Simulation summary

Cd3SeTe2 (I-4m2) was studied in DFT (PBEsol), where its unit cell volume equals 384.7 Å³ and its number of atoms in the cell equals 12. orthorhombic TiTaMoAl (Pmmm, No. 47) was studied in rMS-RPBEl, where its cell volume equals 65.15 Å³, its number of atoms in the cell equals 4 and its volume per atom equals 16.29 Å³. monoclinic Sn2GeS3 (Cm, No. 8) was studied in HSE03, where its unit cell volume (Z = 2) equals 288.1 Å³. Within DFT-LDA, Ni5Si (P-62m) is found to have a unit-cell volume of 60.43 Å³, a number of formula units Z of 1 and a volume per atom of 10.07 Å³. rhombohedral YBiNi2O6 (R3, No. 146) was studied in r2SCAN+U, where its unit cell volume (hexagonal axes, Z = 3) equals 358.8 Å³. tetragonal RaTi2As2O (P4/mmm, No. 123) was studied in r2SCAN meta-GGA, where its cell volume V equals 124.7 Å³, its number of formula units Z equals 1 and its volume per atom equals 20.78 Å³. Within r2SCAN+SOC, KBaBiI6 (P312) is found to have a conventional cell volume (9 atoms) of 462.5 Å³. Within rev-vdW-DF2, trigonal TiPt2Se3Te3 (P3m1, No. 156) is found to have a unit cell volume (9 atoms) of 219.1 Å³. Within DFT (PBEsol), monoclinic InGa2AlN2Sb2 (Pm, No. 6) is found to have a cell volume of 158.6 Å³, a number of formula units Z of 1 and a volume per atom of 19.82 Å³. Within SevenNet-0 (machine-learned potential), orthorhombic La6GeBi2 (Amm2, No. 38) (remark: doubtful) is found to have a unit-cell volume (18 atoms) of 603.8 Å³ and a volume per atom of 33.55 Å³. HfAl7 (Fm-3m) was studied in DFT-LDA, where its unit cell volume equals 524.2 Å³ and its number of formula units Z equals 4. Within OFR2, orthorhombic Ba2Pd2SiGe5 (Amm2, No. 38) is found to have a cell volume of 417.5 Å³, a number of atoms in the cell of 20 and a volume per atom of 20.87 Å³. Within DFT (PBEsol), cubic Ca3AuN (Pm-3m, No. 221) is found to have a unit cell volume (Z = 1) of 108.3 Å³. orthorhombic Ga2PSb (Pmn2_1, No. 31) was studied in r2SCAN meta-GGA, where its unit cell volume (8 atoms) equals 193.8 Å³. Within SevenNet-0 (machine-learned potential), CuPt-ordered InGaAs2 is found to have a volume of the conventional unit cell (hexagonal axes, 12 atoms) of 321.1 Å³. monoclinic ScBiS2 (C2/c, No. 15) was studied in HSE06 hybrid DFT, where its cell volume V (16 atoms) equals 393.8 Å³. Within PET-OMat-S (machine-learned potential), In3NAsSb (Cm) is found to have a conventional cell volume (Z = 2) of 313.0 Å³. cubic platinum monosilicide (PtSi) (Fm-3m, No. 225) was studied in SevenNet-l3i5 (machine-learned potential), where its volume of the unit cell (8 atoms) equals 131.3 Å³. tetragonal HfTi3V8N4 (I4mm, No. 107) was studied in PET-OMat-S (machine-learned potential), where its unit cell volume (32 atoms) equals 388.0 Å³. rhombohedral BaSrLaTaO6 (R3, No. 146) was studied in MACE-MPA-0 (machine-learned potential), where its conventional cell volume (hexagonal axes, 30 atoms) equals 485.0 Å³. Within r2SCAN+rVV10, PtTe2 (P-3m1) is found to have a unit-cell volume (3 atoms) of 75.20 Å³. C10H12BrNO3 (P21) was studied in r2SCAN+rVV10, where its unit-cell volume equals 514.1 Å³ and its number of formula units Z equals 2. NbIr3 (Pm-3m) was studied in CHGNet 0.3.0 (machine-learned potential), where its unit-cell volume equals 60.91 Å³, its number of atoms in the cell equals 4 and its volume per atom equals 15.23 Å³. tetragonal BaSr2GaO4F (I4/mcm, No. 140) was studied in SevenNet-l3i5+D3(BJ) (machine-learned potential), where its cell volume V (36 atoms) equals 551.8 Å³ and its volume per atom equals 15.33 Å³. Within PET-OMAD-S (machine-learned potential), hexagonal molybdenum monophosphide (MoP) (P-6m2, No. 187) is found to have a cell volume of 28.14 Å³ and a number of formula units Z of 1. Within PET-OMAD-S (machine-learned potential), ZnCdC2O6 (R-3) is found to have a volume of the unit cell (hexagonal axes) of 309.9 Å³, a number of formula units Z of 3 and a volume per atom of 10.33 Å³. cubic Sc3MgO (Pm-3m, No. 221) was studied in DFT-LDA, where its volume of the conventional unit cell equals 84.79 Å³, its number of formula units Z equals 1 and its volume per atom equals 16.96 Å³. cubic Cu3Ir (Pm-3m, No. 221) was studied in DFT-LDA, where its unit cell volume (4 atoms) equals 46.97 Å³ and its volume per atom equals 11.74 Å³. NaCl-type yttrium monoarsenide was studied in LAK, where its cell volume (8 atoms) equals 204.4 Å³ and its volume per atom equals 25.55 Å³. Hg4ZnSe2Te3 (Imm2) was studied in DFT-LDA, where its volume of the conventional unit cell equals 602.7 Å³ and its number of formula units Z equals 2. Within r2SCAN+SOC, orthorhombic V2WSi6 (C222, No. 21) is found to have a conventional cell volume of 230.5 Å³ and a number of formula units Z of 2. tetragonal LiCuH2 (P4/mmm, No. 123) was studied in DFT (PBE), where its cell volume V equals 29.19 Å³, its number of atoms in the cell equals 4 and its volume per atom equals 7.298 Å³.